r2SCAN+rVV10 predicts that La2GeSe [C2/c] has a conventional cell volume (Z = 8) of 947.2 Å³. SevenNet-0+D3(BJ) (machine-learned potential) predicts that YSc4AlN6 [Cm] has a unit cell volume of 272.0 Å³ and a number of formula units Z of 2. HSE06+D3 predicts that POClF2 [Pnma] has a volume of the unit cell (Z = 8) of 733.6 Å³. r2SCAN+rVV10 predicts that tetradymite-type Sb2Te2Se has a cell volume V (hexagonal axes, Z = 3) of 468.0 Å³ and a volume per atom of 31.20 Å³. r²SCAN gives Nb2PdAl3 [P63/mmc] a volume of the unit cell (Z = 2) of 187.2 Å³. vdW-DF-cx predicts that cubic zirconium dioxide [Fm-3m] has a unit-cell volume (12 atoms) of 131.6 Å³. PET-OMAD-S (machine-learned potential) predicts that SrGa3Al [I4mm] has a unit cell volume (Z = 2) of 208.3 Å³. r²SCAN predicts that La4C9 [R3c] has a conventional cell volume (hexagonal axes) of 1224 Å³, a number of formula units Z of 6 and a volume per atom of 15.69 Å³. vdW-DF2 predicts that ZnAl2SeTe3 [P1] has a volume of the unit cell of 228.7 Å³ and a number of formula units Z of 1. GGA-PBEsol predicts that H6VO3F3 [R3m] has a volume of the conventional unit cell (hexagonal axes, Z = 3) of 366.6 Å³. GGA-PBEsol gives 6H-BaRuO3 [P63/mmc] a unit cell volume of 387.3 Å³, a number of atoms in the cell of 30 and a volume per atom of 12.91 Å³. r²SCAN predicts that CaPt [P213] has a unit cell volume (8 atoms) of 173.8 Å³ and a volume per atom of 21.73 Å³. MACE-MPA-0 (machine-learned potential) gives half-Heusler HfPtGe [F-43m] a unit cell volume (Z = 4) of 234.7 Å³ and a volume per atom of 19.56 Å³. r²SCAN gives Ag3IF2 [C2/m] a unit cell volume (24 atoms) of 514.8 Å³ and a volume per atom of 21.45 Å³. r²SCAN gives GaTa3N6 [P-1] a cell volume V (Z = 2) of 282.6 Å³. rev-vdW-DF2 gives HfZrSe2Te2 [P2/m] a unit-cell volume (6 atoms) of 166.1 Å³. r²SCAN predicts that Ca2LaMg2Ge2O8(AsO4) [I41/acd] has a cell volume of 1950 Å³, a number of atoms in the cell of 160 and a volume per atom of 12.19 Å³. r²SCAN gives NiP2 [Pnma] a unit cell volume (12 atoms) of 178.6 Å³ and a volume per atom of 14.88 Å³. r2SCAN+SOC gives Sr4Cd4SiGe3 [I4mm] a cell volume of 628.1 Å³ and a number of formula units Z of 2. GFN1-xTB (tight binding) predicts that β-tin has a cell volume V of 89.06 Å³ and a number of atoms in the cell of 4. r²SCAN predicts that Ag2Se [P212121] has a unit cell volume (12 atoms) of 241.2 Å³. r²SCAN predicts that Na3AgGe2S6 [P1] has a cell volume V (Z = 1) of 290.3 Å³ and a volume per atom of 24.19 Å³. rVV10 predicts that In3AlPSb3 [Amm2] has a volume of the conventional unit cell (16 atoms) of 522.7 Å³. r²SCAN predicts that ZrMnCu4 [F-43m] has a unit cell volume of 332.2 Å³ and a number of atoms in the cell of 24.